Simulation summary

1. Cl4 Sn1 Sr1 [I-4m2, No. 119]: r²SCAN+rVV10 shifted to the HSE06 gap calculated absorption edge offset above Eg 0.00 eV, photon energy at which the direct absorption coefficient reaches 10 μm⁻¹ 2.80 eV, direct contribution to the absorption coefficient at 589 nm 0.00 per μm, ideal solar cell efficiency η (thickness L = 0.5 μm, direct absorption) 8.4 %
2. Cl4 Fr2 Ge1 [I4/mmm, No. 139]: r²SCAN+rVV10 shifted to the HSE06 gap calculated absorption edge offset above Eg 0.00 eV, photon energy at which the direct absorption coefficient reaches 10 μm⁻¹ 2.29 eV, direct contribution to the absorption coefficient at 589 nm 0.00 per μm, ideal solar cell efficiency η (thickness L = 0.5 μm, direct absorption) 18.5 %
3. Na3 Ni1 Rh3 S8 [R-3m, No. 166]: r²SCAN shifted to the HSE06 gap calculated absorption edge offset above Eg 0.02 eV, photon energy at which the direct absorption coefficient reaches 10 μm⁻¹ 1.91 eV, direct contribution to the absorption coefficient at 589 nm 18 per μm, ideal solar cell efficiency η (thickness L = 0.5 μm, direct absorption) 32.1 %
4. Fe1 Hf1 K1 S3 [P21/m, No. 11]: r²SCAN shifted to the HSE06 gap calculated absorption edge offset above Eg 0.61 eV, photon energy at which the direct absorption coefficient reaches 10 μm⁻¹ 2.04 eV, direct contribution to the absorption coefficient at 589 nm 15 per μm, ideal solar cell efficiency η (thickness L = 0.5 μm, direct absorption) 22.6 %